| compound | space group | functional | result |
|---|---|---|---|
| Tl3Bi3VS8 | R-3m | r2SCAN+rVV10 | DOS(E$_{F}$) (with SOC) 0.20 per eV per atom |
| CsEuZnTe3 | Cmcm | r2SCAN+rVV10 | DOS(E$_{F}$) (with SOC) 0.60 per eV per atom |
| indium tin telluride InSn$_{2}$Te$_{4}$ | I-42d | r2SCAN+rVV10 | DOS(E$_{F}$) (with SOC) 0.30 per eV per atom |
| Y$_{3}$PdSn$_{3}$ intermetallic | C2/m | DFT (r2SCAN) | DOS(E$_{F}$) (with SOC) 0.45 per eV per atom |
| BaMg$_{6}$Sn$_{6}$ intermetallic | Immm | DFT (r2SCAN) | DOS(E$_{F}$) (with SOC) 0.45 per eV per atom |
| La$_{3}$PI$_{3}$ | I4$_{1}$32 | r2SCAN+rVV10 | DOS(E$_{F}$) (with SOC) 0.58 per eV per atom |
| Rh$_{2}$IrZn$_{8}$ intermetallic | Immm | DFT (r2SCAN) | DOS(E$_{F}$) (with SOC) 0.24 per eV per atom; cohesive energy E$_{c}$ including the spin-orbit interaction 2.92 eV per atom |
| Cr$_{2}$NiIr intermetallic | P4/mmm | DFT (r2SCAN) | DOS(E$_{F}$) (with SOC) 0.76 per eV per atom; cohesive energy E$_{c}$ including the spin-orbit interaction 4.62 eV per atom |
| Ni5PdTe12 | C2/m | r2SCAN+rVV10 | DOS(E$_{F}$) (with SOC) 0.46 per eV per atom |
| Ba3PtZn3 | C2/m | DFT (r2SCAN) | DOS(E$_{F}$) (with SOC) 0.60 per eV per atom |
| CoPtZnAl | F-43m | DFT (r2SCAN) | DOS(E$_{F}$) (with SOC) 0.21 per eV per atom; cohesive energy E$_{c}$ including the spin-orbit interaction 4.29 eV per atom |
| strontium copper bismuth arsenide Sr$_{2}$Cu$_{4}$BiAs$_{3}$ | P-4m2 | DFT (r2SCAN) | DOS(E$_{F}$) (with SOC) 0.26 per eV per atom |
| bismuth rhodium oxide Bi$_{5}$Rh$_{2}$O$_{12}$ | C2/m | DFT (r2SCAN) | DOS(E$_{F}$) (with SOC) 0.27 per eV per atom |
| strontium nickel iridium germanide SrNiIrGe$_{2}$ | I-4m2 | DFT (r2SCAN) | DOS(E$_{F}$) (with SOC) 0.44 per eV per atom |
| Y$_{2}$NiAu$_{3}$ intermetallic | Pmm2 | DFT (r2SCAN) | DOS(E$_{F}$) (with SOC) 0.63 per eV per atom |
| calcium protactinium vanadium oxide CaPaV$_{2}$O$_{8}$ | I-4m2 | DFT (r2SCAN) | DOS(E$_{F}$) (with SOC) 0.34 per eV per atom |